Calculated properties

Mg2Ru5B4 in Pbam
functional: r²SCAN
elastic stiffness C11: 377 GPa
elastic stiffness C12: 171 GPa
elastic stiffness C13: 156 GPa
elastic stiffness C22: 399 GPa
elastic stiffness C23: 141 GPa
elastic stiffness C33: 521 GPa

Ni4 Si4 Y3 in Immm, orthorhombic
functional: r²SCAN
elastic stiffness C11: 161 GPa
elastic stiffness C12: 80.0 GPa
elastic stiffness C13: 100 GPa
elastic stiffness C22: 223 GPa
elastic stiffness C23: 104 GPa
elastic stiffness C33: 221 GPa

Al1 Cu1 Ga2 Y1 in I-4m2, tetragonal
functional: r²SCAN
elastic stiffness C11: 171 GPa
elastic stiffness C12: 51.8 GPa
elastic stiffness C13: 57.3 GPa
elastic stiffness C33: 195 GPa
elastic stiffness C44: 70.1 GPa
elastic stiffness C66: 58.2 GPa

GeSb3Te6 in P21/m
functional: r2SCAN+rVV10
remark: elastically unstable
elastic stiffness C11: 37.2 GPa
elastic stiffness C12: 16.1 GPa
elastic stiffness C13: 23.0 GPa
elastic stiffness C22: 66.2 GPa
elastic stiffness C23: 14.0 GPa
elastic stiffness C33: 32.0 GPa